Computed values

| formula | space group | theory | volume of the conventional unit cell (19 atoms) [Å³] | volume per atom [Å³] |
|---|---|---|---|---|
| Hf5 N10 Sc2 Ti2 | P$\bar{1}$ | r2SCAN meta-GGA | 219.5 | 11.55 |